Computed values

| formula | symmetry | theory | volume of the conventional unit cell (Z = 4) [Å³] |
|---|---|---|---|
| IrBr3 | C2/m | r2SCAN+rVV10 | 418.7 |